Computed values

With r2SCAN+rVV10, we obtain for C8H24Cl6N2Re [Fm-3m, cubic] (remark: elastically unstable) an elastic constant (C11) of 10.1 GPa, an elastic constant (C12) of 11.3 GPa and an elastic constant (C44) of -2.2 GPa.
Calculations on BaB4O7 [Pmn2_1, orthorhombic] with DFT (r2SCAN) (remark: signs depend on the cell's orientation) yield an electrons' part of the Pockels coefficient (r13) of -0.39 pm/V, an electrons' part of the Pockels coefficient (r51) of -0.39 pm/V, an electrons' part of the Pockels coefficient (r33) of 0.75 pm/V, an electrons' part of the Pockels coefficient (r23) of -0.25 pm/V and an electrons' part of the Pockels coefficient (r42) of -0.25 pm/V.
Calculations on Ba6Au2Al [Immm] with DFT (r2SCAN) yield an electrons per atom (filled shells, Ba 5p) of 6.0, a band centre from the Fermi level (filled shells, Ba 5p) of -14.45 eV, an electrons per atom (filled shells, Au 5d) of 9.8, a band centre from the Fermi level (filled shells, Au 5d) of -4.65 eV, an electrons per atom (filled shells, Al 3p) of 3.3 and a band centre from the Fermi level (filled shells, Al 3p) of -0.77 eV.
Calculations on Mg2Zn2SeTe3 [P-4m2] with DFT (r2SCAN) yield a formation energy of -0.84 eV/atom.